Calculated properties

Compound	Symmetry	Functional	Remark	Magnetic moment per formula unit [μB]
Tl3SbO	No. 8	r2SCAN+rVV10	-	0.00
ZnMn2O4	No. 141	PBE	-	0.00
Al2TeS2	I41md	r2SCAN+rVV10	-	0.00
hexagonal GeO2	-	B3LYP	-	0.00
InCrTeO6	No. 163	r2SCAN+U	-	0.00
Rh3SnB	No. 127	r2SCAN	-	0.00
CsKSnI6	Cm	r2SCAN+rVV10	-	0.00
CoFeAlO4	Imma	r2SCAN+U	-	2.00
12R-Cs2NaCrF6	-	PBE	-	3.0
CrMoN2	No. 2	r2SCAN	-	0.00
Pt2Co3Rh5Ni6	Fmm2	r2SCAN+rVV10	another spin order may be lower	16.22
FeBiO4	No. 65	PBEsol	other calculations of this phase find no net moment	2.70
RuTeSe	No. 198	r2SCAN	-	0.00
CaPb2IrO6	No. 14	r2SCAN	-	0.00
skippenite (Bi2TeSe2)	R-3m	r2SCAN+rVV10	-	0.00
Sr2MnO3	No. 71	PBEsol+U	-	3.67